Calculated properties

r2SCAN+rVV10 gives C5H4 (P2_1/m, no. 11) a magnetic moment of 0.00 μB per formula unit.
PBE+U gives skutterudite EuRu4P12 a magnetic moment of 6.90 μB per formula unit.
r2SCAN+SOC predicts that V2CrS6 (P-31m, no. 162) (remark: another spin order may be lower) has a magnetic moment of 4.04 μB per formula unit.
r²SCAN predicts that Zr5Hg4C2N2 (P3m1, no. 156) has a magnetic moment of 0.00 μB per formula unit.
r2SCAN+D4 gives Sb4As2Te3 (R-3m, no. 166) a magnetic moment of 0.00 μB per formula unit.
r2SCAN+rVV10 predicts that RbCuO2 (Cmcm, no. 63) has a magnetic moment of 0.00 μB per formula unit.
HSE06 gives ε-Bi2O3 (Pccn, no. 56) a magnetic moment of 0.00 μB per formula unit.
rev-vdW-DF2 predicts that ScAlCO (P63mc) has a magnetic moment of 0.00 μB per formula unit.
r2SCAN+U predicts that Ba3Cu2PuO9 (C2/m, no. 12) has a magnetic moment of 0.00 μB per formula unit.
r2SCAN+U predicts that VWO2Cl4 (C2/c, no. 15) (remark: the magnetic order is undecided) has a magnetic moment of 0.00 μB per formula unit.
r²SCAN gives RbCdCrF6 (Imma, no. 74) a magnetic moment of 0.00 μB per formula unit.
LDA (VWN) gives Rh4Co5Ni (P-6m2) (remark: another spin order may be lower) a magnetic moment of 9.65 μB per formula unit.
PBEsol predicts that Mg5CuO6 (Cm, no. 8) (remark: another spin order may be lower) has a magnetic moment of 1.00 μB per formula unit.
PBE+U predicts that Na2Cr2Al2O7 (Cc) (remark: another spin order may be lower) has a magnetic moment of 6.01 μB per formula unit.
PBEsol predicts that FeCo2Ni4Au (Pmm2, no. 25) (remark: another spin order may be lower) has a magnetic moment of 8.17 μB per formula unit.
r²SCAN gives Ta4BS5 (C2/m, no. 12) a magnetic moment of 0.00 μB per formula unit.
PBEsol gives Co2B (Fddd, no. 70) a magnetic moment of 1.91 μB per formula unit.
r²SCAN gives Rb4Na6Cd2O7 (R-3, no. 148) a magnetic moment of 0.00 μB per formula unit.
r²SCAN gives Sr2SnWO6 (P-62c, no. 190) a magnetic moment of 0.00 μB per formula unit.
PBEsol gives SrMgMn2O5 (Pmmm) (remark: not the ground state) a magnetic moment of 6.79 μB per formula unit.
r²SCAN predicts that Fe3Pd4Pt (Pmma) has a magnetic moment of 11.26 μB per formula unit.
vdW-DF2 predicts that C14 Laves phase TiCr2 has a magnetic moment of 0.00 μB per formula unit.
r²SCAN gives Nb7MoCo8Sn8 (F-43m, no. 216) a magnetic moment of 0.00 μB per formula unit.
r²SCAN gives Pd4Au5 (I4/mmm, no. 139) a magnetic moment of 0.00 μB per formula unit.